| Formula | Symmetry | Case | Functional | Remark | Result |
|---|---|---|---|---|---|
| AlCaCu | Pbcm, orthorhombic | - | r2SCAN | - | shear modulus of elasticity 29.9 GPa; Young's modulus E 77.0 GPa; ν 0.29; crystallographic density D_x 3.62 g/cc; modulus of hydrostatic compression 59.9 GPa; universal anisotropy index A^U 1.0 |
| MgSe4Y2 | Fd-3m, cubic | point defect Y_Mg, in the growth that favours it most | r2SCAN+rVV10 with HSE06 band edges | - | charge-state +1 formation energy (E_F at the VB maximum) -1.33 eV; charge-state 0 formation energy (E_F at the VB maximum) 0.80 eV |
| CsMn2P2 | I4/mmm, tetragonal | - | r2SCAN | - | net magnetic moment μ 0.00 μB per atom |
| CTaV | P31m, trigonal | - | r2SCAN+SOC | - | DOS near E_F (about ±0.2 eV) 0.415 states/eV per atom |
| ClOPaS | R3m, rhombohedral | - | r2SCAN+rVV10 | - | monolayer thickness between outermost atomic centers 3.67 Å; strain ε of the layer when freed from the bulk 0.0 %; centre-to-centre layer separation in the crystal 6.61 Å; closest interlayer contact distance 3.68 Å |
| Ba10ClF4N5 | R-3m, rhombohedral | - | r2SCAN | - | first-neighbor distance r(Ba–N) 2.76 Å; first-neighbor distance r(Ba–F) 2.94 Å; first-neighbor distance r(Ba–Cl) 3.32 Å |
| C19H14IN | P-1 | - | r2SCAN+rVV10 | - | energy separation between the two highest valence bands 0.18 eV |
| Mg2O3Zn | Cc, monoclinic | +1.2% biaxial strain in the (001) plane | PBEsol | - | cell volume per atom 12.1 Å³/atom |
| Se3Te2Tl2 | C2/m, monoclinic | - | r2SCAN+rVV10 | - | Fermi-level DOS including spin-orbit effects 0.30 per eV per atom |
| W5Mn3 | I4/mmm | - | HSE06 | doubtful | elastic stiffness constant C44 83.91 GPa; ν (Hill average) 0.332; polycrystalline longitudinal sound velocity 4.409 km/s; polycrystalline transverse sound velocity 2.210 km/s; θ_D from the mean sound velocity 298.0 K |
| CaI4Tl2 | C2/m, monoclinic | -3.6% uniaxial strain along [010] | PBEsol | - | static relative permittivity 10.8 |
| sulvanite-type Cu3Te4V | - | point defect Va_Cu, in the growth that favours it most | r2SCAN+rVV10 with HSE06 band edges | - | charge-state 0 formation energy (E_F at the VB maximum) 0.97 eV; charge-state -1 formation energy (E_F at the VB maximum) 1.06 eV |